Simulation summary

Within r²SCAN, triclinic MnCoPtNi (P-1) is found to have a net magnetic moment μ of 1.72 μ_B/atom.

orthorhombic FeNiSi (Pnma) was studied in r²SCAN, where its net magnetic moment μ equals 0.00 μ_B/atom.

Zr2VRe (R-3m) was studied in GGA-PBEsol, where its net magnetic moment μ equals 0.00 μ_B/atom.

Within optB86b-vdW, MnAl (Imma) (spins ferromagnetic) is found to have a net magnetic moment μ of 0.64 μ_B/atom.

Within r2SCAN+U+rVV10, monoclinic cobalt(III) bromide (CoBr<sub>3</sub>) (C2/m) is found to have a net magnetic moment μ of 0.50 μ_B/atom.

Within r²SCAN, PtAs2O6 (P-31m) is found to have a net magnetic moment μ of 0.00 μ_B/atom.

Within r²SCAN, tetragonal Mn<sub>5</sub>ZnGa<sub>4</sub> (P4/mmm) (+0.8% biaxial strain parallel to (001)) is found to have a net magnetic moment μ of 1.40 μ_B/atom.

Within r²SCAN, tetragonal Hf<sub>2</sub>AuZn (P4/mmm) is found to have a net magnetic moment μ of 0.30 μ_B/atom.

orthorhombic Ba<sub>2</sub>Bi<sub>2</sub>OSe<sub>4</sub> (Pnma) was studied in r²SCAN, where its net magnetic moment μ equals 0.00 μ_B/atom.

hexagonal TiV<sub>8</sub>Zn<sub>3</sub>Ga<sub>2</sub>C<sub>4</sub> (P-6m2) was studied in r²SCAN (remark: the magnetic order is undecided), where its net magnetic moment μ equals 0.00 μ_B/atom.

Within r²SCAN, monoclinic Hg<sub>2</sub>CdS<sub>3</sub> (C2) is found to have a net magnetic moment μ of 0.00 μ_B/atom.

rhombohedral LiSr<sub>3</sub>RhO<sub>6</sub> (R-3c) was studied in r²SCAN, where its net magnetic moment μ equals 0.18 μ_B/atom.